## In1 Nb3 (P6$_3$/mmc)
PBEsol+DMFT results
linear specific heat coefficient γ: 12.552 mJ/(mol K²)

## ordered W$_{0.5}$Mo$_{0.5}$Ge$_2$ (Cmmm), (010) face, film 4.1 angstroms in thickness
PBEsol+DMFT results
linear specific heat coefficient γ: 10.842 mJ/(mol K²)

## C1 Se2 Ta1 V1 (P3m1), using the TaNbCSe$_2$ cell parameters
PBEsol+DMFT results
linear specific heat coefficient γ: 3.715 mJ/(mol K²)

## In1 Ni2 Zn1 (P4/mmm)
PBEsol+DMFT results
linear specific heat coefficient γ: 7.812 mJ/(mol K²)

## Al2 Mo1 (Cmmm)
PBEsol+DMFT results
linear specific heat coefficient γ: 6.201 mJ/(mol K²)

## Ga3 Nb1 (I4/mmm)
PBEsol+DMFT results
linear specific heat coefficient γ: 1.584 mJ/(mol K²)

## Co1 Hf1 Ni1 Zr1 (Amm2)
PBEsol+DMFT results
linear specific heat coefficient γ: 8.372 mJ/(mol K²)

## Co1 Ni1 Ru1 (I4mm)
PBEsol+DMFT results
linear specific heat coefficient γ: 21.594 mJ/(mol K²)

## AlB2-type TiB2 (P6/mmm), +3.6% uniaxial strain along [11-20]
PBEsol+DMFT results
linear specific heat coefficient γ: 1.008 mJ/(mol K²)
observed: unstrained TiB2 (P6/mmm): Sommerfeld coefficient 1.401 mJ/(mol K²)

## As2 Ba2 Cu1 Ni1 (P-6m2)
PBEsol+DMFT results
linear specific heat coefficient γ: 7.650 mJ/(mol K²)

## Ni7 W1 (Fm-3m)
PBEsol+DMFT results
linear specific heat coefficient γ: 22.000 mJ/(mol K²)

## Co1 Ni1 W2 (C2/m), (010) face, film 4.2 angstroms in thickness
PBEsol+DMFT results
linear specific heat coefficient γ: 21.508 mJ/(mol K²)

## Co2Ga2Se5 (P-3m1), at 4.5 GPa
PBEsol+DMFT results
linear specific heat coefficient γ: 42.273 mJ/(mol K²)

## LuYRu2Si2 (P4mm)
PBEsol+DMFT results
linear specific heat coefficient γ: 8.556 mJ/(mol K²)

## CaCoAlSi2 (I-4m2)
PBEsol+DMFT results
linear specific heat coefficient γ: 7.940 mJ/(mol K²)

## LiPd2 (Fd-3m)
PBEsol+DMFT results
linear specific heat coefficient γ: 3.801 mJ/(mol K²)

## Au1 C2 Cr4 Ga1 (P-6m2)
PBEsol+DMFT results
linear specific heat coefficient γ: 28.384 mJ/(mol K²)

## Ag1 Co4 Sn5 (P4/mmm)
PBEsol+DMFT results
linear specific heat coefficient γ: 42.30 mJ/(mol K²)

## Co3 Ni2 Rh1 (Pm)
PBEsol+DMFT results
linear specific heat coefficient γ: 117.96 mJ/(mol K²)

## In1 Pt1 Rh1 Sc1 (I-4m2)
PBEsol+DMFT results
linear specific heat coefficient γ: 2.776 mJ/(mol K²)

## Co1 Pd3 Ti8 (P4/mmm)
PBEsol+DMFT results
linear specific heat coefficient γ: 28.06 mJ/(mol K²)

## Ta3Mn8Mg (P3m1), on the lattice of Ta3Mn8Zn
PBEsol+DMFT results
linear specific heat coefficient γ: 44.81 mJ/(mol K²)

## Ga1 Mn2 Ta1 (P4/mmm), +3.6% equibiaxial strain in (001)
PBEsol+DMFT results
linear specific heat coefficient γ: 38.232 mJ/(mol K²)

## NbS (P-6m2)
PBEsol+DMFT results
linear specific heat coefficient γ: 3.660 mJ/(mol K²)

## CrRu2Ir6 (C2/m), +1.6% biaxial strain in the (001) plane
PBEsol+DMFT results
linear specific heat coefficient γ: 22.050 mJ/(mol K²)

## Ga1 Ni1 V1 (P-6m2)
PBEsol+DMFT results
linear specific heat coefficient γ: 15.741 mJ/(mol K²)

## CoCuAl (P21/m), (100) surface, 3.8 Å film
PBEsol+DMFT results
linear specific heat coefficient γ: 68.49 mJ/(mol K²)

## Ge1 Pd5 Pt1 Si2 (Amm2), (010) face, film 5.6 angstroms in thickness
PBEsol+DMFT results
linear specific heat coefficient γ: 4.518 mJ/(mol K²)

## Bi1 Pd5 Zn1 (P4/mmm), +1% equibiaxial strain in (001)
PBEsol+DMFT results
linear specific heat coefficient γ: 4.697 mJ/(mol K²)

## ZrTiCo2 (Fm-3m)
PBEsol+DMFT results
linear specific heat coefficient γ: 20.096 mJ/(mol K²)

## As1 Ti1 V1 (P-62m)
PBEsol+DMFT results
linear specific heat coefficient γ: 20.244 mJ/(mol K²)

## NiZnAs (P4/nmm)
PBEsol+DMFT results
linear specific heat coefficient γ: 3.432 mJ/(mol K²)